Calculated properties

| formula | symmetry | theory | result |
|---|---|---|---|
| tetragonal ordered In$_{0.8}$Ga$_{0.2}$P | I$\bar{4}$ | r2SCAN+SOC | volume of the unit cell (20 atoms) 490.6 Å³ |
| wurtzite MgO | P6$_3$mc | PBE | volume of the unit cell 48.56 Å³; number of formula units Z 2; volume per atom 12.14 Å³ |
| FeNiPt2 | P4/mmm | PBEsol | volume of the unit cell 52.69 Å³; number of formula units Z 1 |
| monoclinic ordered WGe$_{0.5}$Si$_{1.5}$ | P2$_1$/m | PBEsol | volume of the unit cell 164.9 Å³; number of atoms in the cell 12 |
| tetragonal BaTe$_3$ | P$\bar{4}$2$_1$m | PET-OMat-S (machine-learned potential) | volume of the unit cell 286.1 Å³; number of formula units Z 2 |
| cubic Ca$_6$ZrS$_8$ | Fm$\bar{3}$m | MS-B86bl | volume of the unit cell 1505 Å³; number of formula units Z 4 |
| double perovskite Ba$_2$MgWO$_6$ | Fm$\bar{3}$m | revTPSS | volume of the unit cell (40 atoms) 533.2 Å³; volume per atom 13.33 Å³ |
| TiNbSb | I4/mmm | r2SCAN | volume of the unit cell (Z = 4) 234.2 Å³ |
| monoclinic NiAu$_2$Sn$_4$ | C2/m | PBEsol | volume of the unit cell 299.8 Å³; number of formula units Z 2 |
| rhombohedral MgSiN$_2$ | R$\bar{3}$m | PBEsol | volume of the unit cell (hexagonal axes) 101.2 Å³; number of atoms in the cell 12; volume per atom 8.430 Å³ |
| SrGa2Al2 | I4/mmm | r2SCAN | volume of the unit cell (Z = 2) 209.5 Å³; volume per atom 20.95 Å³ |
| orthorhombic Nb$_4$Pt | Fmmm | r2SCAN+SOC | volume of the unit cell 347.6 Å³; number of formula units Z 4 |
| Hf4InBi | Cmmm | PET-MAD-S 1.6 (machine-learned potential) | volume of the unit cell (12 atoms) 268.0 Å³ |
| monoclinic BaLaCuSe$_3$ | P2$_1$/m | PET-MAD-S 1.6 (machine-learned potential) | volume of the unit cell (Z = 2) 352.6 Å³ |
| orthorhombic MgScYO$_4$ | Aem2 | r2SCAN | volume of the unit cell (Z = 4) 329.9 Å³ |
| rhombohedral Tl$_2$SrMnCl$_6$ | R$\bar{3}$ | r2SCAN+U+rVV10 | volume of the unit cell (hexagonal axes) 855.0 Å³; number of atoms in the cell 30 |
| rhombohedral TiNiSi$_4$ | R$\bar{3}$m | MACE-MPA-0 (machine-learned potential) | volume of the unit cell (hexagonal axes) 266.0 Å³; number of formula units Z 3 |
| Cu3Zn | P63/mmc | r2SCAN | volume of the unit cell (Z = 2) 95.56 Å³ |
| rhombohedral MnAlH$_6$ | R$\bar{3}$ | PET-OMat-S (machine-learned potential) | volume of the unit cell (hexagonal axes) 192.4 Å³; number of atoms in the cell 24 |
| tetragonal LaScSi | I4/mmm | r2SCAN | volume of the unit cell 308.3 Å³; number of atoms in the cell 12; volume per atom 25.69 Å³ |
| rhombohedral MgGe$_4$S$_2$ | R$\bar{3}$m | HSE06+D3 | volume of the unit cell (hexagonal axes) 443.3 Å³; number of formula units Z 3 |
| rhombohedral Ba$_2$NdSbO$_6$ | R$\bar{3}$ | PBEsol | volume of the unit cell (hexagonal axes) 466.3 Å³; number of atoms in the cell 30 |
| trigonal Pb$_2$CdSSe$_2$ | P$\bar{3}$m1 | r2SCAN+rVV10 | volume of the unit cell 154.9 Å³; number of atoms in the cell 6 |
| rhombohedral Ta$_2$NiAl$_3$ | R$\bar{3}$m | r2SCAN | volume of the unit cell (hexagonal axes) 262.9 Å³; number of formula units Z 3; volume per atom 14.61 Å³ |